{"compound": "C6H4BO2Cl", "space_group": "C2/c", "method": "r2SCAN+rVV10", "calculated bandgap energy [eV]": 3.8}